Simulation summary

[rev-vdW-DF2] PtPd2Li3 (P-6m2): unit cell volume (6 atoms) = 82.56 Å³, volume per atom = 13.76 Å³
[PET-OMat-S (machine-learned potential)] AgLi2Sb (F-43m): unit cell volume (Z = 4) = 295.3 Å³, volume per atom = 18.46 Å³